Task: estimate the HSE06 result for SrMn2(PO4)2 (P-1).
Answer: sizes of the largest moments within atomic spheres (Mn) 4.23 μB

Task: estimate the HSE06 result for S vacancy in Ag2HgSnSe3S (Cm) (remark: further charges may be stable).
Answer: transition level above valence band (+2/0) 0.25 eV and transition level below conduction band (+2/0) 0.35 eV

Task: estimate the r2SCAN result for AgBi2S3Cl (P2_1/m).
Answer: gap slope with pressure -10.5 meV/GPa, calculated gap slope with log volume 0.53 eV, calculated least direct gap slope with log volume -0.41 eV and hydrostatic bulk modulus 50.3 GPa

Task: estimate the r2SCAN+DMFT at 600 K with a fixed double counting result for Tb3Mn2Co7 (R-3m) (remark: 4f levels left out).
Answer: daylight transmittance of a metal's 10 nm film by DMFT 21 %, paramagnet's gap in DMFT's optics 0.0 eV, weight of the conductivity under 0.5 eV by DMFT, as a share of the bands' 94 %, absorption coefficient at 5000 nm by DMFT 27.2 per μm, reflectance at 5000 nm by DMFT 83 % and solar absorptance of a flat surface by DMFT 35.8 %

Task: estimate the HSE06 result for RhPt2Si (C2/m).
Answer: density of states within about 0.2 eV of the Fermi level 0.521 states/eV per atom

Task: estimate the r2SCAN result for HfIn2 (Pnma).
Answer: absorption of a small sphere in water (400 to 700 nm) 11 μm²/μm³ and absorption of a small sphere in water (700 to 1350 nm) 5.0 μm²/μm³

Q: What does PET-OMAD-S (machine-learned potential) give for Sr2Ag2PSb (P-6m2)?
A: The volume is 25.1 Å³ per atom.

Q: What does r2SCAN give for ScNb5 (Cmmm)?
A: The plasma frequency is 5.02 eV, the rms Fermi velocity is 3.56 ×10⁵ m/s, the resistivity times mean free path is 7.59 ×10⁻¹⁶ Ω m², the lowest plasma frequency is 3.94 eV, the highest plasma frequency is 5.60 eV and the resistivity times mean free path along best axis is 6.29 ×10⁻¹⁶ Ω m².

Q: What does HSE06 give for Ag vacancy in BaAg2O2 (I41/amd)?
A: The transition level above valence band (+1/0) is 0.24 eV, the transition level below conduction band (+1/0) is 2.82 eV, the transition level above valence band (0/-1) is 0.40 eV and the transition level below conduction band (0/-1) is 2.66 eV.

Q: What does rVV10 give for C14H12CoN2O10 (P-1)?
A: The net magnetic moment is 0.08 μB per atom.

Q: What does r2SCAN give for the (021) face of NiAuF (Cmc2_1) (terminated by F over Ni)?
A: The work function is 6.26 eV.

Task: estimate the MACE-MPA-0 (machine-learned potential) result for ZrInSeS (R3m).
Answer: volume 24.5 Å³ per atom